{"formula": "FeAl5", "sg": "P-62m", "xc": "optB88-vdW", "total spin moment per formula unit [μB]": 0.09}
{"formula": "β-Fe2PO5", "xc": "DFT-LDA", "total spin moment per formula unit [μB]": 0.00}
{"formula": "LaGd3O6", "sg": "Pm, #6", "xc": "r²SCAN", "remark": "another spin order may be lower", "total spin moment per formula unit [μB]": 21.0}
{"formula": "2-manganese tetraphosphide", "xc": "GGA-PBEsol", "total spin moment per formula unit [μB]": 0.00}
{"formula": "rock salt baria", "sg": "Fm-3m, #225", "xc": "r²SCAN", "total spin moment per formula unit [μB]": 0.00}
{"formula": "MnSn2TaO8", "sg": "Cmmm, #65", "xc": "HSE", "remark": "other calculations of this phase find no net moment", "total spin moment per formula unit [μB]": 4.00}
{"formula": "FeIr3", "sg": "P63/mmc, #194", "xc": "GGA-PBEsol", "remark": "not the ground state", "total spin moment per formula unit [μB]": 2.51}
{"formula": "Rb2EuP4O12", "sg": "I-4, #82", "xc": "r²SCAN", "total spin moment per formula unit [μB]": 7.00}
{"formula": "LiNi2Al", "sg": "I4/mmm", "xc": "r²SCAN", "total spin moment per formula unit [μB]": 0.00}
{"formula": "AgAuGaAlTe4", "sg": "I-4", "xc": "HSE", "total spin moment per formula unit [μB]": 0.00}
{"formula": "LiNi2MnO4", "sg": "I4/mcm, #140", "xc": "r2SCAN+U", "total spin moment per formula unit [μB]": 4.0}
{"formula": "Li2TiPdAg10B4", "sg": "P3m1", "xc": "r²SCAN", "total spin moment per formula unit [μB]": 0.00}
{"formula": "cobalt metastannate", "sg": "R-3, #148", "xc": "r2SCAN+U", "total spin moment per formula unit [μB]": 0.00}
{"formula": "Ge7SiO16", "sg": "Fmmm, #69", "xc": "r²SCAN", "total spin moment per formula unit [μB]": 0.00}
{"formula": "SrMgCo(PO4)2", "sg": "P-1, #2", "xc": "r2SCAN+U", "total spin moment per formula unit [μB]": 0.00}
{"formula": "NaInTe2", "sg": "R-3m, #166", "xc": "r2SCAN+rVV10", "total spin moment per formula unit [μB]": 0.00}